DFT results

Calculations on the titanium selenide Ti3Se4 (space group P63/m, no. 176) with DFT-r2SCAN yield a DOS near E_F (about ±0.4 eV) of 0.547 states/eV per atom.

With DFT (LDA), we obtain for Mo3S4Se2TaTe2 (space group P3m1, no. 156) a DOS near E_F (about ±0.4 eV) of 0.363 states/eV per atom.

With DFT-PBEsol, we obtain for a neutral H interstitial defect in manganese nickel germanide Mn2NiGe (space group P4/mmm, no. 123) (32-atom cell) a DOS near E_F (about ±0.4 eV) of 0.820 states/eV per atom, a spin polarization near the Fermi level of -0.11 %, a net spin magnetisation per cell of 36.58 Bohr magnetons and a maximum local spin moment of 2.293 Bohr magnetons.

Calculations on AgNiIn2 (space group P-6m2) with WC yield a DOS near E_F (about ±0.4 eV) of 0.511 states/eV per atom.

With WC, we obtain for the chromium zirconium nitride CrZrN2 (space group C2/m, no. 12) (spins parallel) a DOS near E_F (about ±0.4 eV) of 0.316 states/eV per atom, a spin polarization near the Fermi level of -26.62 % and a maximum local spin moment of 1.924 Bohr magnetons.

Calculations on a Sn atom occupying a Ge lattice site in GePt4Si (space group P4/mmm, no. 123) (1 in 4) with MS0 yield a DOS near E_F (about ±0.4 eV) of 0.274 states/eV per atom.

Calculations on neutral interstitial Cs in cesium rubidium mercury fluoride CsRbHgF6 (space group P3m1, no. 156) (27-atom cell) with rMS-RPBEl yield a DOS near E_F (about ±0.4 eV) of 0.564 states/eV per atom.

Calculations on intermetallic LaYOs4 (space group F-43m, no. 216) with r²SCAN+D3(BJ)-ATM+SOC yield a DOS near E_F (about ±0.4 eV) of 0.974 states/eV per atom.

Calculations on intermetallic HfZr5Rh4Cu2 (space group I4mm, no. 107) (+3% biaxial strain in the (110) plane) with DFT-PBEsol yield a DOS near E_F (about ±0.4 eV) of 0.885 states/eV per atom, an energy relative to the unstrained structure of 8.359 meV atom⁻¹ and an average in-plane stress (σ_xx + σ_yy)/2 (tensile > 0) of 2.575 GPa.

Calculations on GeSiZr2 (space group Pmn21, no. 31) with DFT-HSE06 yield a DOS near E_F (about ±0.4 eV) of 0.225 states/eV per atom and a largest normal-mode wavenumber at the simulation cell's Brillouin-zone center of 357.8 cm-1.

Calculations on CGe5PbSi5 (space group P3m1, no. 156) with rSCAN yield a DOS near E_F (about ±0.4 eV) of 0.142 states/eV per atom.

Calculations on GeScTe4 (space group Cmc21, no. 36) (at 1.5 GPa) with r²SCAN+rVV10 yield a DOS near E_F (about ±0.4 eV) of 0.379 states/eV per atom.

With AM05, we obtain for intermetallic Co2NiCu3Al6 (space group Cm, no. 8) a DOS near E_F (about ±0.4 eV) of 0.368 states/eV per atom.

Calculations on CoPt3Al4 (space group Im-3m) with DFT-r2SCAN yield a DOS near E_F (about ±0.4 eV) of 0.278 states/eV per atom, a spin polarization near the Fermi level of -0.50 %, a Voigt–Reuss–Hill shear modulus of 58.88 GPa, an isotropic Young's modulus in the Voigt–Reuss–Hill (VRH) scheme of 160.5 GPa, a maximum local spin moment of 1.536 Bohr magnetons and a ΔH_mix relative to CoAl (Pm-3m) and PtAl (Pm-3m) of -16.16 meV atom⁻¹.

Calculations on Rh6FeIr (space group P-3m1) with DFT-PBEsol yield a DOS near E_F (about ±0.4 eV) of 1.277 states/eV per atom, a spin polarization near the Fermi level of 10.62 % and a maximum local spin moment of 3.010 Bohr magnetons.

With r²SCAN+rVV10+SOC, we obtain for neutral Te on the Y site (site 2 of 2) in S2Te3Y6Zn (space group C2/m, no. 12) (36-atom cell) a DOS near E_F (about ±0.4 eV) of 0.368 states/eV per atom.

Calculations on the lutetium scandium niobium silicide LuScNb2Si2 (space group Ima2, no. 46) with DFT-HSE06 yield a DOS near E_F (about ±0.4 eV) of 0.599 states/eV per atom.

Calculations on Ti3Ge2 (space group P4/mbm) with OFR2 yield a DOS near E_F (about ±0.4 eV) of 0.803 states/eV per atom.

With DFT-r2SCAN, we obtain for neutral Ti on the Co site in intermetallic Ti7Co3 (space group P63mc, no. 186) (40-atom cell) a DOS near E_F (about ±0.4 eV) of 1.120 states/eV per atom.

With DFT-HSE06, we obtain for a Zn atom occupying a Sn lattice site in intermetallic IrSn2 (space group Fm-3m, no. 225) (1 in 16) a DOS near E_F (about ±0.4 eV) of 0.375 states/eV per atom.

With DFT-HSE06, we obtain for a Pt atom occupying a Pd lattice site in barium palladium gold boride Ba2Pd6AuB (space group R-3m, no. 166) (1 in 24) a DOS near E_F (about ±0.4 eV) of 0.198 states/eV per atom.

Calculations on Ba2Br5 (space group Ibam) (-0.75% biaxial strain in the (001) plane) with DFT-r2SCAN yield a DOS near E_F (about ±0.4 eV) of 0.220 states/eV per atom, an energy relative to the unstrained structure of 0.669 meV atom⁻¹ and an average in-plane stress (σ_xx + σ_yy)/2 (tensile > 0) of -0.440 GPa.

Calculations on a neutral O interstitial defect in intermetallic Sr4Zn (space group I4/mmm, no. 139) (25-atom cell) with SG4 yield a DOS near E_F (about ±0.4 eV) of 1.041 states/eV per atom.

With PBEsol+SOC, we obtain for AsIrO4 (space group I41md, no. 109) a DOS near E_F (about ±0.4 eV) of 0.342 states/eV per atom and a maximum local spin moment of 0.021 Bohr magnetons.

Calculations on Ba3TiAl2O9 (space group P-3m1) (on the lattice of Sr3TiAl2O9) with optB88-vdW yield a DOS near E_F (about ±0.4 eV) of 0.680 states/eV per atom.

With DFT-PBEsol, we obtain for intermetallic MoNi9Al2 (space group P4/mmm, no. 123) (remark: doubtful: the average over energy may be far from the value at the Fermi level itself, and can even change the other way) a DOS near E_F (about ±0.4 eV) of 0.682 states/eV per atom.

With TM, we obtain for SrAgGe3 (space group Fmm2) a DOS near E_F (about ±0.4 eV) of 0.271 states/eV per atom.

With DFT-HSE06, we obtain for Sb substituting for Si (site 4 of 5) in MoSi5C6 (space group P3m1) (1 in 20) a DOS near E_F (about ±0.4 eV) of 0.138 states/eV per atom.

With r²SCAN+SOC, we obtain for the barium strontium copper antimonide BaSr3Cu4Sb4 (space group C2/m, no. 12) a DOS near E_F (about ±0.4 eV) of 0.172 states/eV per atom.

Calculations on Pd substituting for Co (next to 10 Co and 2 Fe) in FeCo5 (space group P-62m) (1 in 30) with DFT-PBEsol yield a DOS near E_F (about ±0.4 eV) of 1.226 states/eV per atom, a spin polarization near the Fermi level of -33.76 %, a net spin magnetisation per cell of 60.74 Bohr magnetons and a maximum local spin moment of 2.473 Bohr magnetons.

Calculations on the neutral Ni vacancy (4-fold site) in intermetallic Y2CoNi3Ga4 (space group P-4m2, no. 115) (30-atom cell) with DFT-r2SCAN yield a DOS near E_F (about ±0.4 eV) of 0.640 states/eV per atom.

Calculations on intermetallic Co5Al7 (space group Amm2, no. 38) (+4.5% shear strain between [100] and [010]) with HISS (remark: doubtful: the cells may be in different spin or electronic states, so their differences needn't come from the stated change) yield a DOS near E_F (about ±0.4 eV) of 0.227 states/eV per atom, a spin polarization near the Fermi level of -12.61 % and a maximum local spin moment of 1.614 Bohr magnetons.